MgSc2VO6 in No. 1; r2SCAN+U; volume 11 Å³ per atom
Nb2AgTe4 in No. 156; rev-vdW-DF2; volume 26 Å³ per atom
Cd3SnP2Se2 in No. 115; r2SCAN; volume 27 Å³ per atom
Pt4TiSi3 in No. 35; PBEsol (remark: doubtful: the cells may differ in a second way, such as a distortion that only some of them made, so their differences needn't come from the stated change); volume 15 Å³ per atom
Zr2PtAl3 in Cmmm; LDA; volume 17 Å³ per atom
C18H12IN3O3 in No. 2; r2SCAN+D3(BJ); volume 10 Å³ per atom
KLa2Cl7 in No. 65; r2SCAN+rVV10; volume 34 Å³ per atom
SnSi5 in No. 119, +1.2% uniaxial strain along [110]; PET-OMAD-S (machine-learned potential); volume 22 Å³ per atom
Zr2Ge3 in Cmcm, no spin; r2SCAN; volume 19 Å³ per atom
ordered Ta0.5Nb0.5P in No. 25, +0.75% biaxial strain in the (010) plane; r2SCAN; volume 16 Å³ per atom
Hf3Co2Ni3 in No. 189; r2SCAN; volume 14 Å³ per atom
NbCoCu4 in No. 216; MS1 (remark: doubtful: a missing or small moment may come from starting with too little spin, or none); volume 12 Å³ per atom